First-principles data

ZnSiN$_2$(100) (Pna2$_1$) covered by C(0001) (P6$_3$/mmc)
functional: r2SCAN+rVV10
remark: this method failed a lab check: work of separation
ideal work of separation: 0.414 J/m2

InN(10$\bar{1}$0) (P6$_3$mc) covered by MgGeN$_2$(010) (Pna2$_1$)
functional: r2SCAN+rVV10
ideal work of separation: 1.69 J/m2
shortest film–substrate distance: 1.56 angstrom
interface dipole: -0.58 eV

HfZrO$_4$(001) (P$\bar{1}$) [baddeleyite (001)] covered by Rb$_3$AuO(110) (Pm$\bar{3}$m)
functional: r2SCAN+rVV10
ideal work of separation: 1.32 J/m2
shortest film–substrate distance: 1.87 angstrom
interface dipole: -3.26 eV

SrZn$_2$As$_2$(0001) (P$\bar{3}$m1) covered by Zr$_3$GeO$_8$(001) (I$\bar{4}$2m)
functional: r2SCAN+rVV10
ideal work of separation: 0.911 J/m2
shortest film–substrate distance: 2.02 angstrom

Xe(111) (Fm$\bar{3}$m) covered by BiVO$_4$(010) (C2/c)
functional: r2SCAN+rVV10
ideal work of separation: 0.20 J/m2
shortest film–substrate distance: 3.39 angstrom
interface dipole: 0.23 eV

NiB(110) (Cmcm) covered by Sn(100) (I4$_1$/amd), fit 4
functional: r2SCAN+rVV10
ideal work of separation: 1.97 J/m2
shortest film–substrate distance: 2.51 angstrom
contact potential: -0.802 eV

Pm-3m TiRu(110) on P42/mnm Ti2N(110), fit 2
functional: r2SCAN+rVV10
ideal work of separation: 3.87 J/m2
shortest film–substrate distance: 2.51 angstrom
contact potential: 1.36 eV

Ni(001) on YVO4(100) (zircon structure)
functional: r2SCAN+rVV10
remark: this method failed a lab check: a work of adhesion's change between two substrates
ideal work of separation: 1.15 J/m2
W$_{adh}$ (upper limit 2 × metal surface energy): 1.15 J/m2
Young contact angle θ$_Y$: 127 deg

YVO$_4$(100) (I4$_1$/amd) covered by Pt$_3$Te$_4$(0001) (R$\bar{3}$m)
functional: r2SCAN+rVV10
remark: this method failed a lab check: work of separation
ideal work of separation: 0.34 J/m2

ZrS$_2$(0001) (P$\bar{3}$m1) covered by RbIO$_3$(11$\bar{2}$0) (R3m)
functional: r2SCAN+rVV10
ideal work of separation: 0.23 J/m2
shortest film–substrate distance: 2.98 angstrom
interface dipole: 0.01 eV

GaN(11$\bar{2}$0) (P6$_3$mc) covered by Ca(110) (Fm$\bar{3}$m)
functional: r2SCAN+rVV10
remark: this method failed a lab check: work of separation
ideal work of separation: 2.04 J/m2

BaZrO$_3$(100) (Pm$\bar{3}$m) covered by CsF(100) (Fm$\bar{3}$m)
functional: r2SCAN+rVV10
ideal work of separation: 1.64 J/m2
shortest film–substrate distance: 2.20 angstrom
interface dipole: -1.76 eV

P21/m Y2S3(10-1) on F-43m CdTe(110)
functional: r2SCAN+rVV10
ideal work of separation: 0.43 J/m2
shortest film–substrate distance: 2.50 angstrom
interface dipole: -0.17 eV

Ti(0001) (P6$_3$/mmc) covered by Ti$_2$O(0001) (P$\bar{3}$m1)
functional: r2SCAN+rVV10
ideal work of separation: 4.91 J/m2
shortest film–substrate distance: 2.14 angstrom
contact potential: 0.680 eV

Im-3m Mo(111) on P63/mcm Ti5Si3(0001)
functional: r2SCAN+rVV10
ideal work of separation: 5.22 J/m2
shortest film–substrate distance: 2.52 angstrom
contact potential: 1.10 eV

HfGeO$_4$(001) (I4$_1$/a) covered by HfO$_2$(001) (P4$_2$/nmc)
functional: r2SCAN+rVV10
ideal work of separation: 2.99 J/m2
shortest film–substrate distance: 2.15 angstrom
interface dipole: 0.476 eV

TlCl(100) (Pm$\bar{3}$m) covered by FeNi$_3$(100) (Pm$\bar{3}$m)
functional: r2SCAN+rVV10
remark: this method failed a lab check: work of separation
ideal work of separation: 0.69 J/m2

Fm-3m RbH(100) on F-43m ZnTe(110), fit 2
functional: r2SCAN+rVV10
ideal work of separation: 0.161 J/m2
shortest film–substrate distance: 3.63 angstrom
interface dipole: -0.569 eV

Sr$_2$Ta$_2$O$_7$(010) (Cmcm) covered by IrO$_2$(100) (P4$_2$/mnm)
functional: r2SCAN+rVV10
remark: this method failed a lab check: work of separation
ideal work of separation: 0.754 J/m2

R3m InSe(0001) on Fm-3m CaS(100)
functional: r2SCAN+rVV10
ideal work of separation: 0.270 J/m2
shortest film–substrate distance: 3.44 angstrom
interface dipole: 0.175 eV

Ti$_3$InN(100) (Pm$\bar{3}$m) covered by CoGa$_3$(001) (P4$_2$/mnm)
functional: r2SCAN+rVV10
ideal work of separation: 3.33 J/m2
shortest film–substrate distance: 2.28 angstrom
contact potential: 1.10 eV

Cu$_3$Au(111)–LiNbO$_3$(11$\bar{2}$0) (lithium niobate structure) interface
functional: r2SCAN+rVV10
remark: this method failed a lab check: a work of adhesion's change between two substrates
ideal work of separation: 0.900 J/m2
W$_{adh}$ (upper limit 2 × metal surface energy): 0.901 J/m2
Young contact angle θ$_Y$: 117 deg

Ta$_3$N$_5$(001) (Cmcm) covered by CaPdF$_6$(01$\bar{1}$2) (R$\bar{3}$), fit 2
functional: r2SCAN+rVV10
ideal work of separation: 1.47 J/m2
shortest film–substrate distance: 2.00 angstrom
interface dipole: 1.74 eV

LaGa$_2$(10$\bar{1}$1) (P6/mmm) covered by NiAl(110) (Pm$\bar{3}$m)
functional: r2SCAN+rVV10
ideal work of separation: 2.25 J/m2
shortest film–substrate distance: 2.42 angstrom
contact potential: 1.15 eV

Ta(110)–LaScO$_3$(100) (orthorhombic perovskite structure) interface
functional: r2SCAN+rVV10
remark: this method failed a lab check: a work of adhesion's change between two substrates
ideal work of separation: 2.13 J/m2
W$_{adh}$ (upper limit 2 × metal surface energy): 2.13 J/m2
Young contact angle θ$_Y$: 105 deg

SrZn$_2$As$_2$(0001) (P$\bar{3}$m1) covered by MgI$_2$(0001) (P$\bar{3}$m1)
functional: r2SCAN+rVV10
ideal work of separation: 0.302 J/m2
shortest film–substrate distance: 3.17 angstrom
interface dipole: -0.996 eV

SrTiO$_3$(100) (Pm$\bar{3}$m) covered by Ag(100) (Fm$\bar{3}$m)
functional: r2SCAN+rVV10
remark: this method failed a lab check: work of separation
ideal work of separation: 1.06 J/m2

I-42d MgSiAs2(001) on Fd-3m Ge(100), fit 2
functional: r2SCAN+rVV10
work of separation W$_{sep}$: 1.51 J/m2
shortest cross-interface distance d$_{min}$: 2.46 angstrom
interface dipole: 0.05 eV

Mo(110)–Ti-terminated Ti$_2$AlN(0001) (211 MAX structure) interface
functional: r2SCAN+rVV10
remark: this method failed its lab check
ideal work of separation: 5.82 J/m2
W$_{adh}$ (upper limit 2 × metal surface energy): 5.82 J/m2
Young contact angle θ$_Y$: 43 deg

NiAl(110)–Ta-terminated TaN(0001) (tungsten carbide structure) interface
functional: r2SCAN+rVV10
ideal work of separation: 4.67 J/m2
W$_{adh}$ (upper limit 2 × metal surface energy): 4.00 J/m2
Young contact angle θ$_Y$: 0 deg
metal–substrate distance: 2.26 angstrom

ZnO(10$\bar{1}$0) (P6$_3$mc) covered by RhF$_3$(01$\bar{1}$2) (R$\bar{3}$c)
functional: r2SCAN+rVV10
ideal work of separation: 1.38 J/m2
shortest film–substrate distance: 1.92 angstrom
interface dipole: 2.11 eV

GaAs(110) (F$\bar{4}$3m) covered by CuInSe$_2$(110) (I$\bar{4}$2d)
functional: r2SCAN+rVV10
work of separation W$_{sep}$: 1.35 J/m2
shortest cross-interface distance d$_{min}$: 2.33 angstrom
interface dipole: 0.10 eV